Simulation summary

HSE06 run on TaAlCaO₅ in C2/c, no. 15, Al_Ca (remark: further charges may be stable) finished: E(+1/−1) - E_VBM = 4.58 eV, E_CBM - E(+1/−1) = 0.97 eV
HSE06 run on a-Ti–O (33.3 at.% Ti and 66.7 at.% O), Nᵢ, mean over sites (remark: this method failed its lab check; a learned potential made the glass) finished: E(0/−3) - E_VBM = 3.04 eV, E_CBM - E(0/−3) = 1.20 eV
r²SCAN+rVV10 with HSE06 band edges run on ordered Mg₀.₅Zn₀.₅Se in I4̄2d, no. 122, Se_Zn (remark: further charges may be stable) finished: E(+2/+1) - E_VBM = 0.33 eV, E_CBM - E(+2/+1) = 2.73 eV, E(+1/0) - E_VBM = 0.77 eV, E_CBM - E(+1/0) = 2.29 eV, E(0/−2) - E_VBM = 2.04 eV, E_CBM - E(0/−2) = 1.02 eV
PBE0 run on theta-Al₂O₃ in C2/m, no. 12, N_O-V_Al pair (remark: N_O–v_Al(+2) can rearrange into a lower defect; N_O–v_Al can rearrange into a lower defect) finished: E(+3/+2) - E_VBM = 1.95 eV, E(+2/+1) - E_VBM = 2.17 eV
DD-RSH-CAM run on rhombohedral Bi₂Te₃, Pb_Bi finished: E(0/−1) - E_VBM = 0.00 eV, E_CBM - E(0/−1) = 0.72 eV
r²SCAN+rVV10 with HSE06 band edges run on InSiS3 in C2/m, Br on S's site, site 4i at 0.43 0 0.74 (remark: further charges may be stable) finished: E(+1/−1) - E_VBM = 1.61 eV, E_CBM - E(+1/−1) = 0.68 eV
r²SCAN with HSE06 band edges run on ordered Mg₀.₅Zn₀.₅O in R3̄m, no. 166, V_Mg finished: E(−1/−2) - E_VBM = 1.37 eV, E_CBM - E(−1/−2) = 3.10 eV
r²SCAN+rVV10 with HSE06 band edges run on Bi₂Se₂S in R3m, no. 160, V_S (remark: further charges may be stable) finished: E(+2/0) - E_VBM = 0.89 eV, E_CBM - E(+2/0) = 0.22 eV
HSE06 run on CuBSeS in Cc, no. 9, S_B finished: E(+1/0) - E_VBM = 0.22 eV, E_CBM - E(+1/0) = 2.16 eV, E(0/−1) - E_VBM = 0.62 eV, E_CBM - E(0/−1) = 1.76 eV, E(−1/−2) - E_VBM = 1.78 eV, E_CBM - E(−1/−2) = 0.59 eV
r²SCAN with HSE06 band edges run on MgTe₂O₅ in Pbcn, no. 60, Mg_Te (remark: further charges may be stable) finished: E(−1/−2) - E_VBM = 1.47 eV, E_CBM - E(−1/−2) = 1.90 eV
HSE06 run on Zr₃O₃N₂ in Cmcm, no. 63, Zrᵢ (remark: further charges may be stable) finished: E(+1/0) - E_VBM = 3.26 eV, E_CBM - E(+1/0) = 0.82 eV
HSE06 run on double perovskite PtZnLa₂O₆, Pt_La (remark: further charges may be stable) finished: E(+1/−1) - E_VBM = 1.31 eV, E_CBM - E(+1/−1) = 2.04 eV
r2SCAN run on a-Si–O (33.3 at.% Si and 66.7 at.% O), Fe_Si, mean over sites (remark: the same calculation in HSE06 failed its lab check; a learned potential made the glass) finished: E(+1/0) - E_VBM = 0.32 eV, E(0/−1) - E_VBM = 2.19 eV, E(−1/−2) - E_VBM = 6.34 eV
r²SCAN with HSE06 band edges run on wurtsalt ZrZnN₂, Zrᵢ (remark: further charges may be stable) finished: E(+4/+3) - E_VBM = 2.06 eV, E_CBM - E(+4/+3) = 1.15 eV
HSE06 run on perovskite SnCaO₃, Sb_Sn (remark: further charges may be stable) finished: E(+1/0) - E_VBM = 4.16 eV, E_CBM - E(+1/0) = 0.02 eV
r²SCAN with HSE06 band edges run on MgNa₆S₄ in P6₃mc, no. 186, V_S, site 2b at 1/3 2/3 0.06 (remark: further charges may be stable) finished: E(+2/+1) - E_VBM = 1.89 eV, E_CBM - E(+2/+1) = 1.67 eV, E(+1/0) - E_VBM = 2.62 eV, E_CBM - E(+1/0) = 0.94 eV
HSE06 run on ZnCaSrP₂ in Cmc2₁, no. 36, C_P, site 4a at 0 0.17 0.73 (remark: further charges may be stable) finished: E(0/−1) - E_VBM = 0.20 eV, E_CBM - E(0/−1) = 0.80 eV
DD-RSH-CAM run on K3BAs2 in C2/c, As vacancy (remark: further charges may be stable) finished: E(+1/0) - E_VBM = 2.17 eV, E_CBM - E(+1/0) = 0.63 eV
HSE06 run on MgCa₃O₄ in Cmmm, no. 65, N_O, site 4h at 0.26 0 0.5 finished: E(+2/0) - E_VBM = 1.25 eV, E_CBM - E(+2/0) = 4.36 eV, E(0/−1) - E_VBM = 2.41 eV, E_CBM - E(0/−1) = 3.20 eV
HSE06 run on matlockite-type SrClF in P4/nmm, Y on Sr's site (remark: further charges may be stable) finished: E(+1/0) - E_VBM = 6.73 eV, E_CBM - E(+1/0) = 0.64 eV
DD-RSH-CAM run on Mo₂ZrO₈ in C2/m, no. 12, Hᵢ (remark: further charges may be stable) finished: E(+1/0) - E_VBM = 4.31 eV, E_CBM - E(+1/0) = 1.60 eV, E(0/−1) - E_VBM = 4.93 eV, E_CBM - E(0/−1) = 0.98 eV
r²SCAN with HSE06 band edges run on alpha-rhombohedral B, Hᵢ finished: E(+1/−1) - E_VBM = 1.31 eV, E_CBM - E(+1/−1) = 0.79 eV
HSE06 run on Re₆Se₇I₄ in R3c, no. 161, V_I, site 6a at 0 0 0.14 finished: E(+1/0) - E_VBM = 0.41 eV, E_CBM - E(+1/0) = 2.08 eV, E(0/−1) - E_VBM = 1.13 eV, E_CBM - E(0/−1) = 1.36 eV
HSE06 run on hexagonal GaN, S_N-V_Ga pair (remark: S_N–v_Ga can rearrange into a lower defect) finished: E(+1/0) - E_VBM = 1.12 eV, E_CBM - E(+1/0) = 2.07 eV, E(0/−1) - E_VBM = 1.51 eV, E_CBM - E(0/−1) = 1.69 eV, E(−1/−2) - E_VBM = 1.89 eV, E_CBM - E(−1/−2) = 1.31 eV